DFT results

r2SCAN+rVV10 run on La8Ge3AsTe4 [R-3m] finished: EFG tensor eigenvalue Vzz for Ge = 1.25 ×10²¹ V/m², EFG asymmetry parameter η at the Ge site = 0.26, magnitude of the Ge quadrupole coupling constant = 5.94 MHz, frequency of the uppermost Ge NQR line = 0.985 MHz, EFG tensor eigenvalue Vzz for As = 1.44 ×10²¹ V/m², EFG asymmetry parameter η at the As site = 0.00
r2SCAN+rVV10 run on Pt2CrSe6 [C2/m], at a temperature of 300 K finished: median heat-carrier speed in the most thermally conductive direction = 1.8 km/s, median lifetime of heat-carrying phonons along the direction of highest thermal conductivity = 19 ps
r2SCAN+rVV10 run on Tl3YbCl6 [P21/c] finished: E above hull = 0.0 meV atom⁻¹, cohesive energy Ec = 3.43 eV/atom, mass density = 5.54 g/cm³, SOC-corrected formation energy = -1.669 eV/atom
HSE06 run on alpha-aluminum oxide [R-3c], La_Al-Zr_Al pair (remark: some electrons of La_Al–Zr_Al(-2) may be the host's own) finished: magnetic moment (q = -2) = 1 μ_B